Simulation summary

MACE-MPA-0 (machine-learned potential) run on Co1 Ga1 Pt1 Zn1 (F-43m, No. 216) (remark: not the ground state) finished: bulk elastic modulus = 175 GPa
r²SCAN run on C1 Si1 (R-3m, No. 166) finished: bulk elastic modulus = 222 GPa; vs measured: C1 Si1 (β (3C), F-43m): bulk modulus = 225 GPa (298 K, from elastic constants)
r²SCAN+rVV10 run on Al4 Mn1 Se8 Zn1 (P-4, No. 81) finished: bulk elastic modulus = 44 GPa
r²SCAN run on Au1 N2 Nb1 (R-3m, No. 166) finished: bulk elastic modulus = 210 GPa
r²SCAN run on Al12 Tc1 (Im-3, No. 204) finished: bulk elastic modulus = 103 GPa
GGA-PBEsol run on Au6 Co1 Pd1 (Fm-3m, No. 225) finished: bulk elastic modulus = 173 GPa
GGA-PBEsol run on C1 Co1 Ir1 Mg1 Ru1 (Pmmm, No. 47) finished: bulk elastic modulus = 244 GPa
r²SCAN+U run on Cu1 O3 Ti1 (P-1, No. 2) finished: bulk elastic modulus = 127 GPa
r²SCAN run on Al2 S1 Se2 (Cc, No. 9) finished: bulk elastic modulus = 33 GPa
r²SCAN run on Nd3Ga5O12 garnet finished: bulk elastic modulus = 170 GPa; vs measured: bulk modulus = 166.97 GPa (garnet, cubic, 293 K, adiabatic, from single-crystal elastic constants, ultrasonic pulse)
optB88-vdW run on Cs1 F6 Sc1 Zn1 (P312, No. 149) finished: bulk elastic modulus = 45 GPa
GGA-PBEsol run on ordered Ba0.5Sr0.5Cu (P4/mmm, No. 123) finished: bulk elastic modulus = 31 GPa
r²SCAN run on Ge2 V1 (P6_222, No. 180) finished: bulk elastic modulus = 145 GPa
GGA-PBEsol run on B1 Ga1 P2 (P3m1, No. 156) finished: bulk elastic modulus = 112 GPa
PET-OMAD-S (machine-learned potential) run on B2 ScAl (Pm-3m) finished: bulk elastic modulus = 74 GPa
r²SCAN run on ordered Sn0.25Si0.75O2 (Pmmm, No. 47) finished: bulk elastic modulus = 278 GPa